Calculations on NaScTi15O32 [Pmm2] (gap: HSE06, wavelength: 589, thickness: 500) with r2SCAN with independent particles and HSE06's gap, where absorption reaches 1 per μm (remark: by direct transitions alone, 0.04 eV above the indirect gap) yield a photon energy at which absorption reaches 1 per μm of 4.63 eV. With r2SCAN with independent particles and HSE06's gap, where absorption reaches 1 per μm, we obtain for tetragonal Sr₂GaTaO₆ [I4/m] a photon energy at which absorption reaches 1 per μm of 5.89 eV. With r2SCAN with independent particles and HSE06's gap, where absorption reaches 1 per μm, we obtain for Sn12PoS23 [R3] (gap: HSE06, wavelength: 589, thickness: 500) (remark: by direct transitions alone, 0.15 eV above the indirect gap) a photon energy at which absorption reaches 1 per μm of 1.92 eV. With r2SCAN+U with independent particles and r2SCAN+U's gap, where absorption reaches 1 per μm, we obtain for Ba2Cu7(AsO4)6 [P-1] (remark: by direct transitions alone, 0.17 eV above the indirect gap) a photon energy at which absorption reaches 1 per μm of 2.25 eV. Calculations on Mn3Nb6O11 [P-3m1] (gap: HSE06, wavelength: 589, thickness: 500) with r2SCAN+U with independent particles and HSE06's gap, where absorption reaches 1 per μm (remark: by direct transitions alone, 0.39 eV above the indirect gap) yield a photon energy at which absorption reaches 1 per μm of 1.71 eV. Calculations on monoclinic ScP₃O₉ [Cc] with r2SCAN with independent particles and HSE06's gap, where absorption reaches 1 per μm yield a photon energy at which absorption reaches 1 per μm of 7.44 eV.